Ir1 P1 Te1 (Pmn2₁) by GGA-PBEsol -> average volume per atom 19.0 Å3/atom
C₁₂H₁₄Br₂SiZr (C2/c) by r²SCAN+rVV10 shifted to the HSE06 gap -> RI (long-wavelength limit) 1.84, ε_∞ 3.38, 589 nm refractive index 1.89, Δn(λ → ∞) 0.042, Δn(589 nm) 0.049, constringence 22
Hg1 Mg2 Se3 (Cc), Se_Hg defect by r²SCAN+rVV10 with HSE06 band edges (remark: further charges may be stable) -> PL band width W(300 K) for electron capture by the +1 state 0.45 eV
ZnIn2Se3S (P1) by HSE -> calculated minimum direct band gap 2.06 eV, bandgap calculated with spin–orbit coupling (SOC) 1.97 eV
1T-HfTe₂ by OFR2 -> calculated energy gap 0.00 eV
Ba2 Be1 Sb2 (Ibam) by r²SCAN+rVV10 -> hull distance 20 meV/atom, atomisation energy per atom 3.74 eV atom⁻¹, density 5.19 g cm⁻³, SOC-corrected formation energy -0.960 eV atom⁻¹
NbCrN (P4/nmm), +0.5% uniaxial strain along [110] by PBEsol+DMFT -> max. long-lived d moment (PM state) 0.113 Bohr magnetons, largest instantaneous d-shell moment m_inst 1.914 Bohr magnetons, m*/m_band 1.222
RuRh4Ga5 (P4/mmm), 99Ru Mössbauer spectrum by r²SCAN -> chemical isomer shift of Ru relative to ruthenium metal -0.62 mm/s, eQV_zz(Ru) 0.31 mm/s, electric field gradient V_zz at Ru 4.01 ×10²¹ V/m², EFG asymmetry parameter η at the Ru site 0.00
As2 Ge2 Te5 (P3̄m1) by HSE -> calculated smallest direct gap 0.601 eV
Ga1 Ir4 La2 Sn3 (P4̄m2) by r²SCAN -> colour parameter L* 75, CIE a* 0.00, CIELAB b* 1, colour coordinate C* (CIELAB) 1
Na₃BiO(OH)₄·2H₂O (P1̄) by r²SCAN shifted to the HSE06 gap + SOC -> RI (long-wavelength limit) 1.69, ε_∞ 2.87, 589 nm refractive index 1.72, Δn(λ → ∞) 0.066, Δn(589 nm) 0.079, constringence 31
In1 Sb1 Sn1 (F4̄3m) by PET-OMat-S (machine-learned potential) (remark: without LO-TO splitting) -> highest phonon wavenumber at q = 0 (without LO–TO splitting) 97 cm⁻¹
Ag1 H6 Rh1 Zn1 (F4̄3m) by GGA-PBEsol -> heat of formation 0.07 eV atom⁻¹
Mn2 Pt1 Se6 (C2/m) by r²SCAN+rVV10 -> compression modulus 36 GPa
F5 Li1 Si1 (P1̄) by G0W0 from r²SCAN -> calculated E_g^dir (G0W0+SOC) 13.61 eV, lowest direct bandgap relative to the fundamental bandgap (one-shot GW with spin-orbit interaction) 0.00 eV
3R-MoTe2 (R3m), I on Te's site, site 3a at 0 0 0.42, in the growth that favours it most by r²SCAN+rVV10 with HSE06 band edges (remark: further charges may be stable) -> energy of defect formation with the Fermi level at the gap centre 1.54 eV